DFT results

Q: What does r2SCAN+SOC give for CaMgGe (space group Pnma, orthorhombic) (remark: The undoped crystal's own electrons and holes change the coefficient by 10 μV/K or more up to 10¹⁸ per cm³ at 300 K, up to 10¹⁹ at 600 K and up to 10²⁰ at 900 K, and the second set's often at heavier doping and lower temperature too. Those values, of which some even have their sign reversed, hang on the gap, and on giving electrons and holes the same relaxation time. r2SCAN usually makes a gap too narrow. HSE06 gives these bands a gap of 0.27 eV)?
A: The intrinsic electrical conductivity in the a direction divided by the relaxation time at room temperature is 0.094 ×10¹⁸ per Ω m s, the intrinsic electrical conductivity in the a direction divided by the relaxation time at 600 K is 1.1 ×10¹⁸ per Ω m s, the intrinsic electrical conductivity in the a direction divided by the relaxation time at 900 K is 3.0 ×10¹⁸ per Ω m s, the relaxation-time-normalized electrical conductivity of the undoped crystal parallel to the b axis at 600 K is 0.83 ×10¹⁸ per Ω m s and the relaxation-time-normalized electrical conductivity of the undoped crystal parallel to the b axis at 900 K is 3.3 ×10¹⁸ per Ω m s.

Task: estimate the r2SCAN+rVV10 result for LaMgInBi3 (space group P21/m, monoclinic).
Answer: elastic stiffness constant C11 70.2 GPa, elastic stiffness constant C12 36.7 GPa, elastic stiffness constant C13 17.8 GPa, elastic stiffness constant C22 75.4 GPa, elastic stiffness constant C23 31.4 GPa and elastic stiffness constant C33 48.4 GPa

Q: What does r2SCAN give for Ba2ZrPbO6 (space group Fm-3m, cubic) (+1% [111] uniaxial strain, lateral dimensions fixed) (remark: without LO-TO splitting)?
A: The ω_max(Γ) is 738 cm^-1.

Q: What does PBEsol give for K4Pt2Te3Se (space group Cm, monoclinic) ((100)-plane biaxial strain: +1.6%, cell clamped out of plane)?
A: The computed minimum direct band gap is 1.103 eV.

Q: What does r2SCAN give for Zn3InGaS6 (space group R3m)?
A: The V/N is 20.6 Å3/atom.

Task: estimate the r2SCAN result for sinoite (disilicon dinitride oxide) (NSP calculation).
Answer: E_form -1.83 eV atom⁻¹
Experiment gives Si2ON2 (sinoite, Cmc21) a formation enthalpy of -925 kJ/mol (298.15 K).

Task: estimate the r2SCAN result for Ac5As2O10Cl (space group C2/m, monoclinic).
Answer: main component Vzz of the EFG tensor at As -25.5 ×10²¹ V/m², As-site field-gradient asymmetry parameter 0.15, magnitude of the As quadrupole coupling constant 192 MHz, highest zero-field quadrupole resonance frequency of the As nuclei 96.3 MHz, main component Vzz of the EFG tensor at Cl -3.30 ×10²¹ V/m² and Cl-site field-gradient asymmetry parameter 0.77

Task: estimate the r2SCAN+U result for Mg6CrVO8 (space group P4/mmm).
Answer: chromium 3d occupation number per atom 4.5, chromium 3d band centre (filled states only, Fermi level at zero) -3.54 eV, vanadium 3d occupation number per atom 3.6, vanadium 3d band centre (filled states only, Fermi level at zero) -3.11 eV, oxygen 2p occupation number per atom 5.4 and oxygen 2p band centre (filled states only, Fermi level at zero) -7.08 eV

Task: estimate the r2SCAN+U result for Mn3WO6 (space group R-3, rhombohedral) (T/K = 300).
Answer: cubic-to-harmonic force ratio in percent at classical thermal displacements 17, % of heat-carrying phonon scattering from 4ph processes 11 and percent of lattice heat conduction due to interband phonon tunneling 33

Task: estimate the r2SCAN result for ordered Sr0.5Ca2.5Zn2 (space group P4/mmm, tetragonal).
Answer: absorption cross section per particle volume (C_abs/V) for a small sphere immersed in water, 400 to 700 nm 41 μm²/μm³ and absorption cross section per particle volume (C_abs/V) for a small sphere immersed in water, 700 to 1350 nm 6.5 μm²/μm³

Task: estimate the r2SCAN result for Ti3Cu2In2 (space group Cmmm, orthorhombic) (remark: metallic, and in good metals electrons carry most of the heat).
Answer: K/μ 1.94, longitudinal wave speed cL 5.16 km s⁻¹, vt 2.86 km s⁻¹, average sound speed v_avg 3.18 km s⁻¹, Debye temperature 370 K and κ_min 0.92 W/(m K)

Task: estimate the r2SCAN result for Hf2Ti3Zn3 (space group Pmmm).
Answer: Fermi-level density of states g(EF) in the presence of SOC 0.62 per eV per atom and SOC-corrected cohesive energy 3.95 eV atom⁻¹